LaNi4B4 in P42/n, tetragonal
functional: DFT-PBE
magnetic moment per formula unit: 0.00 μB

Nb12O29 in C2/m, monoclinic
functional: DFT-r2SCAN
magnetic moment per formula unit: 1.41 μB

CoAl in P-3m1, trigonal
functional: rVV10
remark: another spin order may be lower
magnetic moment per formula unit: 1.39 μB

Fe2(SeO3)3 in P63/m
functional: HSE06+D3
remark: D3 may have made this false; in its own antiferromagnetic order
magnetic moment per formula unit: 0.00 μB

Cr3Co4Sn2 in P-3m1, trigonal
functional: DFT-HSE06
remark: not the ground state
magnetic moment per formula unit: 16.67 μB

BiSeI in P4/nmm, tetragonal
functional: vdW-DF3-opt2
magnetic moment per formula unit: 0.00 μB

Ni3Sn2Sb in Immm, orthorhombic
functional: DFT-r2SCAN
magnetic moment per formula unit: 0.00 μB

CuNiTe2O8 in P21/c, monoclinic
functional: DFT-r2SCAN
magnetic moment per formula unit: 0.00 μB

Ag2SiS3 in Cmc21, orthorhombic
functional: DFT-HSE06
magnetic moment per formula unit: 0.00 μB

Ti2CoCu in P4mm
functional: DFT-PBEsol
remark: another spin order may be lower
magnetic moment per formula unit: 0.61 μB

Fe3NiP4O16 in Pm
functional: DFT-r2SCAN
remark: another spin order may be lower
magnetic moment per formula unit: 3.96 μB

Co3PtNi2 in I41/amd, tetragonal
functional: DFT-PBEsol
remark: another spin order may be lower
magnetic moment per formula unit: 6.75 μB

SrPd3P in P4/nmm, tetragonal
functional: DFT-r2SCAN
magnetic moment per formula unit: 0.00 μB

Ti3Fe2H2 in I4/mmm, tetragonal
functional: DFT-r2SCAN
remark: the magnetic order is undecided
magnetic moment per formula unit: 0.00 μB

LaTiO in P4/nmm, tetragonal
functional: LAK
remark: another spin order may be lower
magnetic moment per formula unit: 0.96 μB

double perovskite NaLaMgTeO6
functional: DFT-r2SCAN
magnetic moment per formula unit: 0.00 μB